GaAl₅As₆ in Pmm2
functional: LDA
cell volume V: 267.7 Å³
number of formula units Z: 1

KMnPO₄·H₂O in Pmn2₁
functional: r2SCAN+U
cell volume V: 230.4 Å³
number of formula units Z: 2

Zr₂TiNbN₄ in C2/m
functional: PET-MAD-S 1.6 (machine-learned potential)
cell volume V: 178.3 Å³
number of atoms in the cell: 16

CsPbI3 in Pm-3m
functional: PBEsol+D3(BJ)
cell volume V (5 atoms): 231.5 Å³